| Compound | Space group | Case | Method | Remark | Result |
|---|---|---|---|---|---|
| SrCuTeF | P4/nmm, #129 | copper-on-strontium antisite (CuSr) | r2SCAN with HSE06 band edges | further charges may be stable | transition level above valence band (-1/-3) 2.33 eV; transition level below conduction band (-1/-3) 0.21 eV |
| Rh5Zn2InB2 | P4/mbm, #127 | - | r2SCAN | - | states at the Fermi level 0.26 per eV per atom |
| La2Ni3ZnSi4 | P-4m2, #115 | - | r2SCAN | - | formation energy -0.74 eV/atom |
| Sc2ReAl(111) surface | Fm-3m, #225 | - | r2SCAN | - | surface energy 1.82 J/m2 |